Simulation summary

## tetragonal ScMg$_{4}$Pt$_{5}$ (P4/mmm)
DFT-r2SCAN results
unit cell volume (10 atoms): 159.7 Å³

## orthorhombic Sn$_{2}$Si$_{2}$Ge$_{3}$C (Fmm2)
DFT-PBE results
volume of the conventional unit cell (32 atoms): 697.2 Å³